With r²SCAN, we obtain for monoclinic Eu2GeS4 (space group P2_1) an elastic constant (C46) of -1.7 GPa.

Calculations on tetragonal ordered HfIn0.5Al0.5 (space group P4/mmm) with r²SCAN yield an elastic constant (C11) of 199 GPa, an elastic constant (C12) of 69.5 GPa, an elastic constant (C13) of 71.3 GPa, an elastic constant (C33) of 180 GPa, an elastic constant (C44) of 82.2 GPa and an elastic constant (C66) of 33.1 GPa.

Calculations on Pd5Al6 (space group Immm) with r²SCAN yield an elastic constant (C11) of 245 GPa, an elastic constant (C12) of 131 GPa, an elastic constant (C13) of 79.6 GPa, an elastic constant (C22) of 201 GPa, an elastic constant (C23) of 130 GPa and an elastic constant (C33) of 238 GPa.

Calculations on trigonal thallium tungstate (space group P-3m1) with r²SCAN (remark: elastically unstable) yield an elastic constant (C11) of 29.3 GPa, an elastic constant (C12) of 30.3 GPa, an elastic constant (C13) of 21.4 GPa, an elastic constant (C33) of 46.1 GPa, an elastic constant (C44) of 1.9 GPa and an elastic constant (C14) of 9.2 GPa.